Computed values

r2SCAN with HSE06 band edges predicts that N on Se's site in Y2Hf2O5Se2 in I4/mmm (remark: further charges may be stable) has a transition level above valence band (0/-1) of 0.74 eV and a transition level below conduction band (0/-1) of 2.36 eV. DFT-r2SCAN predicts that Pt2TiO6 in Pbcn has a bulk modulus of 239 GPa.